1. Ru$_{2}$O$_{5}$ (No. 12), 300 K: r²SCAN lattice thermal conductivity (κ$_{l}$) along [100] 27 W m-1 K-1, lattice thermal conductivity along the b axis 37 W m-1 K-1, κ$_{ph}$ ∥ c 36 W m-1 K-1
2. BiMnB$_{2}$O$_{6}$ (No. 2), 300 K: r2SCAN+U lattice thermal conductivity (κ$_{l}$) along [100] 4.7 W m-1 K-1, lattice thermal conductivity along the b axis 4.4 W m-1 K-1, κ$_{ph}$ ∥ c 4.1 W m-1 K-1
3. ZnCaBaP$_{2}$ (No. 36), 600 K: r2SCAN+rVV10 lattice thermal conductivity 1.4 W m-1 K-1, lattice contribution to thermal conductivity in the isotopically pure limit 1.4 W m-1 K-1, phonon thermal conductivity κ$_{ph}$ in grains of size 100 nm 1.1 W m-1 K-1, phonon thermal diffusivity 0.87 mm²/s, constant-volume heat capacity 1.66 MJ/(m³ K), heat-capacity-weighted anharmonic phonon linewidth as a percentage of frequency 4.6
4. InPt$_{2}$Ti$_{2}$Sb (No. 122), 600 K: r²SCAN lattice thermal conductivity (κ$_{l}$) along [100] 6.6 W m-1 K-1, lattice thermal conductivity along the b axis 6.6 W m-1 K-1, κ$_{ph}$ ∥ c 6.3 W m-1 K-1
5. γ-Nb4N3 (I4/mmm), at 600 K: r²SCAN (remark: metallic, and in good metals electrons carry most of the heat; by r2SCAN, their part is 20 W/(m K) at 300 K; the lattice part leaves out scattering by electrons, so may be too high) lattice thermal conductivity (κ$_{l}$) along [100] 13 W m-1 K-1, lattice thermal conductivity along the b axis 13 W m-1 K-1, κ$_{ph}$ ∥ c 10 W m-1 K-1
6. ringwoodite (magnesium orthosilicate), 600 K: r²SCAN lattice thermal conductivity 15 W m-1 K-1, lattice contribution to thermal conductivity in the isotopically pure limit 15 W m-1 K-1, phonon thermal conductivity κ$_{ph}$ in grains of size 100 nm 11 W m-1 K-1, phonon thermal diffusivity 3.8 mm²/s, constant-volume heat capacity 3.92 MJ/(m³ K), heat-capacity-weighted anharmonic phonon linewidth as a percentage of frequency 2.0
7. Ba2Sr2P2O (I4/mmm), at 300 K: r2SCAN+rVV10 lattice thermal conductivity 2.0 W m-1 K-1, lattice contribution to thermal conductivity in the isotopically pure limit 2.0 W m-1 K-1, phonon thermal conductivity κ$_{ph}$ in grains of size 100 nm 1.4 W m-1 K-1, phonon thermal diffusivity 1.4 mm²/s, constant-volume heat capacity 1.39 MJ/(m³ K), heat-capacity-weighted anharmonic phonon linewidth as a percentage of frequency 5.5
8. GaBiSeO$_{6}$ (No. 163), 600 K: r²SCAN lattice thermal conductivity (κ$_{l}$) along [100] 3.0 W m-1 K-1, lattice thermal conductivity along the b axis 3.0 W m-1 K-1, κ$_{ph}$ ∥ c 2.4 W m-1 K-1
9. ZnNiTiO4 (Imma), at 600 K: r2SCAN+U lattice thermal conductivity (κ$_{l}$) along [100] 5.0 W m-1 K-1, lattice thermal conductivity along the b axis 7.2 W m-1 K-1, κ$_{ph}$ ∥ c 4.6 W m-1 K-1
10. Na$_{5}$O$_{6}$Pu (C2/m, monoclinic), absolute temperature 300 K: r²SCAN lattice thermal conductivity (κ$_{l}$) along [100] 2.6 W m-1 K-1, lattice thermal conductivity along the b axis 2.4 W m-1 K-1, κ$_{ph}$ ∥ c 2.5 W m-1 K-1
11. SnCrLiS$_{4}$ (No. 74), 600 K: r²SCAN lattice thermal conductivity 4.7 W m-1 K-1, lattice contribution to thermal conductivity in the isotopically pure limit 4.8 W m-1 K-1, phonon thermal conductivity κ$_{ph}$ in grains of size 100 nm 3.0 W m-1 K-1, phonon thermal diffusivity 2.3 mm²/s, constant-volume heat capacity 2.03 MJ/(m³ K), heat-capacity-weighted anharmonic phonon linewidth as a percentage of frequency 2.2
12. MgTe$_{6}$O$_{13}$ (No. 148), 300 K: r²SCAN lattice thermal conductivity (κ$_{l}$) along [100] 1.7 W m-1 K-1, lattice thermal conductivity along the b axis 1.7 W m-1 K-1, κ$_{ph}$ ∥ c 1.6 W m-1 K-1
13. molybdic oxide-II, 300 K: r2SCAN+rVV10 lattice thermal conductivity (κ$_{l}$) along [100] 10 W m-1 K-1, lattice thermal conductivity along the b axis 14 W m-1 K-1, κ$_{ph}$ ∥ c 3.1 W m-1 K-1
14. ZnBeGe$_{2}$As$_{4}$ (No. 82), 300 K: r²SCAN lattice thermal conductivity 28 W m-1 K-1, lattice contribution to thermal conductivity in the isotopically pure limit 30 W m-1 K-1, phonon thermal conductivity κ$_{ph}$ in grains of size 100 nm 9.4 W m-1 K-1, phonon thermal diffusivity 16 mm²/s, constant-volume heat capacity 1.76 MJ/(m³ K), heat-capacity-weighted anharmonic phonon linewidth as a percentage of frequency 0.42
15. CaY2O4 (Cmcm), at 300 K: r²SCAN lattice thermal conductivity (κ$_{l}$) along [100] 7.0 W m-1 K-1, lattice thermal conductivity along the b axis 4.8 W m-1 K-1, κ$_{ph}$ ∥ c 4.1 W m-1 K-1
16. In$_{5}$AgSe$_{4}$S$_{4}$ (No. 111), 300 K: r2SCAN+rVV10 lattice thermal conductivity 1.8 W m-1 K-1, lattice contribution to thermal conductivity in the isotopically pure limit 1.8 W m-1 K-1, phonon thermal conductivity κ$_{ph}$ in grains of size 100 nm 1.2 W m-1 K-1, phonon thermal diffusivity 1.2 mm²/s, constant-volume heat capacity 1.45 MJ/(m³ K), heat-capacity-weighted anharmonic phonon linewidth as a percentage of frequency 2.1
17. Mg4SnSi (R-3m), at 600 K: r²SCAN lattice thermal conductivity 2.6 W m-1 K-1, lattice contribution to thermal conductivity in the isotopically pure limit 2.6 W m-1 K-1, phonon thermal conductivity κ$_{ph}$ in grains of size 100 nm 2.0 W m-1 K-1, phonon thermal diffusivity 1.5 mm²/s, constant-volume heat capacity 1.73 MJ/(m³ K), heat-capacity-weighted anharmonic phonon linewidth as a percentage of frequency 3.5
18. Ca$_{6}$S$_{5}$ (No. 12), 300 K: r2SCAN+rVV10 lattice thermal conductivity (κ$_{l}$) along [100] 12 W m-1 K-1, lattice thermal conductivity along the b axis 11 W m-1 K-1, κ$_{ph}$ ∥ c 12 W m-1 K-1
19. Sn$_{5}$Se$_{4}$ (No. 14), 300 K: r2SCAN+rVV10 lattice thermal conductivity (κ$_{l}$) along [100] 0.51 W m-1 K-1, lattice thermal conductivity along the b axis 0.52 W m-1 K-1, κ$_{ph}$ ∥ c 0.55 W m-1 K-1
20. TiBa$_{2}$OF$_{6}$ (No. 9), 300 K: r²SCAN lattice thermal conductivity 1.5 W m-1 K-1, lattice contribution to thermal conductivity in the isotopically pure limit 1.5 W m-1 K-1, phonon thermal conductivity κ$_{ph}$ in grains of size 100 nm 1.3 W m-1 K-1, phonon thermal diffusivity 0.63 mm²/s, constant-volume heat capacity 2.32 MJ/(m³ K), heat-capacity-weighted anharmonic phonon linewidth as a percentage of frequency 4.7
21. SrNb2O6 (C2/m), at 600 K: r²SCAN lattice thermal conductivity (κ$_{l}$) along [100] 2.7 W m-1 K-1, lattice thermal conductivity along the b axis 4.6 W m-1 K-1, κ$_{ph}$ ∥ c 2.1 W m-1 K-1
22. NiNb$_{2}$Se$_{2}$S$_{4}$ (No. 12), 300 K: r2SCAN+rVV10 lattice thermal conductivity 17 W m-1 K-1, lattice contribution to thermal conductivity in the isotopically pure limit 17 W m-1 K-1, phonon thermal conductivity κ$_{ph}$ in grains of size 100 nm 8.7 W m-1 K-1, phonon thermal diffusivity 8.9 mm²/s, constant-volume heat capacity 1.87 MJ/(m³ K), heat-capacity-weighted anharmonic phonon linewidth as a percentage of frequency 0.71
23. BaBiBO4 (P21/m), at 300 K: r²SCAN lattice thermal conductivity (κ$_{l}$) along [100] 1.2 W m-1 K-1, lattice thermal conductivity along the b axis 3.6 W m-1 K-1, κ$_{ph}$ ∥ c 2.4 W m-1 K-1
24. Al$_{2}$Te$_{5}$ (No. 12), 300 K: r2SCAN+rVV10 lattice thermal conductivity 3.1 W m-1 K-1, lattice contribution to thermal conductivity in the isotopically pure limit 3.2 W m-1 K-1, phonon thermal conductivity κ$_{ph}$ in grains of size 100 nm 2.2 W m-1 K-1, phonon thermal diffusivity 2.6 mm²/s, constant-volume heat capacity 1.20 MJ/(m³ K), heat-capacity-weighted anharmonic phonon linewidth as a percentage of frequency 1.9
25. HfIn$_{2}$MgO$_{6}$ (No. 146), 600 K: r²SCAN lattice thermal conductivity (κ$_{l}$) along [100] 3.6 W m-1 K-1, lattice thermal conductivity along the b axis 3.6 W m-1 K-1, κ$_{ph}$ ∥ c 3.7 W m-1 K-1
26. Pt$_{3}$Sr$_{2}$O$_{8}$ (No. 166), 300 K: r²SCAN lattice thermal conductivity 21 W m-1 K-1, lattice contribution to thermal conductivity in the isotopically pure limit 21 W m-1 K-1, phonon thermal conductivity κ$_{ph}$ in grains of size 100 nm 10 W m-1 K-1, phonon thermal diffusivity 9.7 mm²/s, constant-volume heat capacity 2.19 MJ/(m³ K), heat-capacity-weighted anharmonic phonon linewidth as a percentage of frequency 0.69
27. LiSi$_{2}$B (No. 137), 300 K: r²SCAN lattice thermal conductivity 14 W m-1 K-1, lattice contribution to thermal conductivity in the isotopically pure limit 14 W m-1 K-1, phonon thermal conductivity κ$_{ph}$ in grains of size 100 nm 8.4 W m-1 K-1, phonon thermal diffusivity 5.8 mm²/s, constant-volume heat capacity 2.38 MJ/(m³ K), heat-capacity-weighted anharmonic phonon linewidth as a percentage of frequency 0.92
28. Sc$_{2}$Ag$_{2}$GeO$_{6}$ (No. 12), 300 K: r²SCAN lattice thermal conductivity (κ$_{l}$) along [100] 10 W m-1 K-1, lattice thermal conductivity along the b axis 9.5 W m-1 K-1, κ$_{ph}$ ∥ c 17 W m-1 K-1
29. Zn3SeS2 (Cc), at 300 K: r²SCAN lattice thermal conductivity (κ$_{l}$) along [100] 19 W m-1 K-1, lattice thermal conductivity along the b axis 17 W m-1 K-1, κ$_{ph}$ ∥ c 19 W m-1 K-1
30. Nb$_{3}$HfO$_{6}$ (No. 148), 600 K: r²SCAN lattice thermal conductivity 6.0 W m-1 K-1, lattice contribution to thermal conductivity in the isotopically pure limit 6.0 W m-1 K-1, phonon thermal conductivity κ$_{ph}$ in grains of size 100 nm 3.5 W m-1 K-1, phonon thermal diffusivity 2.2 mm²/s, constant-volume heat capacity 2.76 MJ/(m³ K), heat-capacity-weighted anharmonic phonon linewidth as a percentage of frequency 2.2
31. double perovskite TaLa$_{2}$LiO$_{6}$, 300 K: r²SCAN lattice thermal conductivity 2.1 W m-1 K-1, lattice contribution to thermal conductivity in the isotopically pure limit 2.1 W m-1 K-1, phonon thermal conductivity κ$_{ph}$ in grains of size 100 nm 1.8 W m-1 K-1, phonon thermal diffusivity 0.82 mm²/s, constant-volume heat capacity 2.59 MJ/(m³ K), heat-capacity-weighted anharmonic phonon linewidth as a percentage of frequency 4.9
32. 2H-lead diiodide, 300 K: r2SCAN+rVV10 lattice thermal conductivity 0.83 W m-1 K-1, lattice contribution to thermal conductivity in the isotopically pure limit 0.83 W m-1 K-1, phonon thermal conductivity κ$_{ph}$ in grains of size 100 nm 0.67 W m-1 K-1, phonon thermal diffusivity 0.86 mm²/s, constant-volume heat capacity 0.97 MJ/(m³ K), heat-capacity-weighted anharmonic phonon linewidth as a percentage of frequency 4.7